First-principles data

When Mg27Te16Se7S4 [F-43m, #216] is calculated with r²SCAN+rVV10, the net magnetic moment is 0.00 μB per formula unit. When ScCo4Zn intermetallic [F-43m, #216] is calculated with DFT (r2SCAN), the net magnetic moment is 5.83 μB per formula unit. We ran r²SCAN+rVV10 on Cs7Zn12InSe16 (cesium zinc indium selenide) [P1, #1] and found that its net magnetic moment is 0.00 μB per formula unit. We ran DFT-PBEsol on Ni2Co3 [I4/mmm] (remark: another spin order may be lower) and found that its net magnetic moment is 6.13 μB per formula unit. We ran r²SCAN+rVV10 on K2Pd3Se4 (potassium palladium selenide) [Fddd, #70] and found that its net magnetic moment is 0.00 μB per formula unit. When Ti3Cr2Si3 (titanium chromium silicide) [P63/mcm, #193] is calculated with DFT (r2SCAN), the net magnetic moment is 0.00 μB per formula unit. We ran DFT (r2SCAN) on Hf2BSb [P63/mmc, #194] and found that its net magnetic moment is 0.00 μB per formula unit. We ran PBEsol+SOC on CoNi4 intermetallic [I4/m, #87] and found that its net magnetic moment is 4.11 μB per formula unit. When Sc5TiIn6 intermetallic [Immm, #71] is calculated with HISS (remark: other calculations of this phase find no net moment), the net magnetic moment is 3.85 μB per formula unit. When Ba3Zr2O7 (barium zirconium oxide) [I4/mmm, #139] is calculated with DFT (r2SCAN), the net magnetic moment is 0.00 μB per formula unit. When NaGa2H7 (sodium gallium hydride) [C2/c, #15] is calculated with DFT (r2SCAN), the net magnetic moment is 0.00 μB per formula unit. When AgCrF7 [Imma] is calculated with r²SCAN+U, the net magnetic moment is 0.00 μB per formula unit. We ran DFT (r2SCAN) on MnCoPt2 intermetallic [Pmmm, #47] and found that its net magnetic moment is 0.00 μB per formula unit. When TlBi7Ga16O36 [Pm] is calculated with r²SCANh, the net magnetic moment is 0.00 μB per formula unit. We ran r²SCAN+U+rVV10 on VBr3 (vanadium bromide) [P-1, #2] (remark: the magnetic order is undecided) and found that its net magnetic moment is 2.0 μB per formula unit. We ran r²SCAN+rVV10 on RbTlPbO2 (rubidium thallium lead oxide) [C2/m, #12] and found that its net magnetic moment is 0.00 μB per formula unit. When marcasite-type FeSe2 [Pnnm] is calculated with vdW-DF3-opt2, the net magnetic moment is 0.00 μB per formula unit. We ran r²SCAN+rVV10 on Be4As2S [P-4m2, #115] and found that its net magnetic moment is 0.00 μB per formula unit. When SrCaTa2O4N2 [P21, #4] is calculated with hybrid DFT (HSE06), the net magnetic moment is 0.00 μB per formula unit. When CsCdSb (cesium cadmium antimonide) [P4/nmm, #129] is calculated with HSEsol, the net magnetic moment is 0.00 μB per formula unit. We ran MVS on Co7Ni2Cu intermetallic [P3m1, #156] (remark: another spin order may be lower) and found that its net magnetic moment is 14.12 μB per formula unit. We ran r²SCAN+U on Ni17O4(AsO6)2(AsO4)4 [P2/m] and found that its net magnetic moment is 0.00 μB per formula unit. We ran DFT (r2SCAN) on PbSn3O8 (lead tin oxide) [P3221, #154] and found that its net magnetic moment is 0.00 μB per formula unit. When L10 NiPd [P4/mmm, #123] is calculated with DFT-PBEsol (remark: doubtful), the net magnetic moment is 1.02 μB per formula unit.